Calculated properties

| crystal | symmetry | functional | remark | result |
|---|---|---|---|---|
| Pnma NdRhO3(100) on I-42d ZnGeAs2(110) | - | r2SCAN+rVV10 with HSE06 band edges | 4f levels left out | VBM of the film relative to the substrate -1.08 eV; CBM of the film relative to the substrate 0.166 eV |
| Ce<sub>2</sub>Cl<sub>5</sub>F<sub>2</sub> | Cmmm, orthorhombic | r2SCAN+U | - | magnetization M 0.11 Bohr magnetons per atom |
| ZnBeTe<sub>2</sub> | P-4m2, tetragonal | r2SCAN+rVV10 | the crystal is unstable | energy of decomposition releasing solid tellurium 0.85 eV per Te atom |
| TaNbMoFe | F-43m | r2SCAN meta-GGA | metallic, and in good metals electrons carry most of the heat | Pugh's ratio B/G 2.16; v<sub>l</sub> 5.37 km s⁻¹; v<sub>t</sub> 2.87 km s⁻¹; average speed of sound 3.21 km s⁻¹; Debye temp. 383 K; minimum lattice thermal conductivity 0.99 W/m-K |
| LaRu<sub>2</sub>GeSi | I4mm, tetragonal | vdW-DF3-opt2 | - | atomic volume 18.1 Å³ per atom |
| lacunar spinel AlV<sub>4</sub>S<sub>8</sub> | F-43m, cubic | r2SCAN meta-GGA | - | single-crystal elastic constant C11 135 GPa; single-crystal elastic constant C12 54.7 GPa; single-crystal elastic constant C44 56.3 GPa |
| Ca2InBiAs (calcium indium bismuth arsenide) | P2_1/m | r2SCAN+rVV10 | - | reflectivity (450 nm) 38 %; reflectivity (550 nm) 43 %; reflectivity (633 nm) 51 %; reflectivity (650 nm) 52 % |
| FeCo<sub>4</sub>Ga<sub>3</sub> | P4/mmm, tetragonal | r2SCAN meta-GGA | - | magnetization M 0.00 Bohr magnetons per atom |